Computed values

crystal & symmetry & system & theory & calculated energy gap [eV] \\
\hline
Ti$_3$VO$_7$ & P1, #1 & random substitutional alloy & HSE06 hybrid DFT & 1.04 \\